Computed values

compound & space group & system & functional & remark & result \\
\hline
TaNb14Ir & Cmmm & - & r²SCAN & - & Drude plasma frequency 5.90 eV; rms electron group velocity at EF 4.52 ×10⁵ m/s; ρ0λ product 6.97 ×10⁻¹⁶ Ω m²; minimum plasma energy ħω_p 5.04 eV; maximum plasma frequency 6.99 eV; product of resistivity and electron mean free path along the most favourable axis 4.99 ×10⁻¹⁶ Ω m² \\
Au4Sn2Sb & P2_1/m & - & r²SCAN & - & V/N 21.9 Å^3/atom \\
L12 ZrIr3 & - & - & r²SCAN & - & average on-site force constant of Zr 214 N/m; average on-site force constant of Ir 218 N/m \\
Co2Al2Ge & P-3m1 & - & r²SCAN & - & 3d orbital population per Co atom (occupied states) 8.1; occupied Co 3d band center relative to the Fermi level -1.69 eV; 3p orbital population per Al atom (occupied states) 2.2; occupied Al 3p band center relative to the Fermi level -3.75 eV; 4s orbital population per Ge atom (occupied states) 1.3; occupied Ge 4s band center relative to the Fermi level -9.54 eV \\
Ag2InBS4 & I-4 & In vacancy, in the growth that favours it most & r2SCAN with HSE06 band edges & - & formation energy in the +2 charge state with the Fermi level at the valence band maximum 1.38 eV; formation energy in the +1 charge state with the Fermi level at the valence band maximum 1.09 eV; formation energy in the -1 charge state with the Fermi level at the valence band maximum 2.95 eV; formation energy in the -2 charge state with the Fermi level at the valence band maximum 4.35 eV; formation energy in the -3 charge state with the Fermi level at the valence band maximum 5.32 eV \\
wurtzite aluminum nitride & - & diffusion of Al-site Ga via Al vacancies, -3 charge state & HSE & this method missed its lab check & (0 0 1) in-plane migration barrier 2.22 eV \\
Ba5Al5Si & P-6m2 & - & r²SCAN & - & electronic DOS at the Fermi energy 0.30 per eV per atom \\
K2BaNb2O7 & I4/mmm & - & r²SCAN & - & Ba quadrupolar coupling constant CQ (absolute value) 16.8 MHz; highest NQR transition frequency for Ba 8.39 MHz; niobium electric field gradient (Vzz) -6.26 ×10²¹ V/m²; asymmetry parameter of the electric field gradient at Nb 0.00; Nb quadrupolar coupling constant CQ (absolute value) 48.5 MHz; highest NQR transition frequency for Nb 8.08 MHz \\
HfMoN2 & P312 & V substituting for Mo (site 3 of 3), 1 in 9 & HSE & - & substitution energy E_sub -0.84 eV \\
Rb3Y3NbS8 & R-3m & - & r2SCAN+rVV10 & - & conduction-band effective mass parallel to the ab plane 1.7 m_e; electron m* (∥ c) 6.9 m_e \\
BaRh2Sn2 & I4/mmm & - & PBEsol with spin–orbit coupling & - & Tc (μ* = 0.10) 0.00 K; Tc (μ* = 0.16) 0.00 K \\
V2Te3 & P-1 & - & r²SCAN & - & elastic constant C25 1.1 GPa; elastic constant C26 6.5 GPa; elastic constant C35 1.7 GPa \\
beta-magnesium sulfate & - & F_O, multiplicity 4, Wyckoff letter c, fractional position 0.12, 0.25, 0.77 & DD-RSH-CAM & - & ε(+1/−1) − Ev 5.77 eV; Ec − ε(+1/−1) 5.07 eV \\
BaPtSbO6 & P312 & - & r²SCAN & - & magnetic moment 0.11 μB/atom \\
calcium orthogermanate (Ca2GeO4) & Fddd & - & r²SCAN & - & high-frequency edge of the phonon DOS 795 cm-1; zone-center wavenumber νLO of the highest longitudinal mode 794 cm-1; mean vibrational frequency 352 cm-1; Debye temperature from the mean lattice vibrational frequency 675 K; largest phonon band gap 162 cm-1; vibrational zero-point energy 65.5 meV/atom \\
chalcopyrite zinc silicon phosphide & I-42d & temperature: 300 & HSE & - & lattice thermal conductivity along the most conductive direction at room temperature from the Boltzmann transport equation with HSE06 28.05 W/m·K; Tr(κL)/3 of the isotope-pure crystal at room temperature from the phonon Boltzmann equation with HSE06 28.46 W/m·K; proportion of heat-carrying phonon scattering due to 4-phonon interactions at room temperature (Peierls-Boltzmann equation, HSE06 hybrid functional) 6.0 %; phonon mean free path at 50% cumulative lattice thermal conductivity at room temperature (BTE, HSE06) 519.6 nm; κL along a at room temperature (HSE06, BTE) 27.17 W/m·K; κ_lat along the b axis at room temperature from the phonon Boltzmann equation in HSE06 27.17 W/m·K \\
CaNiAs2O7 & P2_1/c & - & r2SCAN+U & - & magnetic moment 0.00 μB/atom \\
Fm-3m Pb(110) on Fm-3m PbSe(110) & - & - & r2SCAN+rVV10 with HSE06 band edges & this method failed a lab check: a barrier's change between two metals on one substrate & EF − Ev at the interface 0.589 eV \\
Rb3Ac2PuTe6 & C2/m & - & r2SCAN+rVV10 & - & ⟨q_Bader⟩(Rb) 0.78 e; ⟨q_Bader⟩(Ac) 1.92 e; ⟨q_Bader⟩(Pu) 1.65 e; ⟨q_Bader⟩(Te) -1.31 e \\
GaTeS (75% S) & P6_3/mmc & random alloy & HSE & - & bandgap calculated with spin–orbit coupling (SOC) 2.10 eV; calculated lowest direct bandgap 2.24 eV; calculated Eg bowing factor -0.86 eV \\
Y2NiAg & Amm2 & [001], [100] shear strain component = +6.75% & r²SCAN & - & density of states within about 0.2 eV of the Fermi energy 0.634 states/eV per atom; average vF 4.092 10⁵ m/s; strain energy 8.229 meV/atom; shear component of the stress tensor 1.783 GPa \\
Cu2Sc2O2SeS & P4mm & temperature: 600, bands: hse06, doping: 21 & r2SCAN's bands fitted to HSE06's (with spin-orbit coupling) & - & band gap Eg used in the calculation (HSE06 including spin–orbit interaction, overlap counted as negative) 2.32 eV \\
NiPdIn2 & P4/mmm & - & r²SCAN & - & V/N 16.3 Å^3/atom \\
Ta5Ru6Pt (0 0 1) surface & Immm & t_film = 6.3 Å & r²SCAN & - & surface energy per unit area 2.95 J m⁻² \\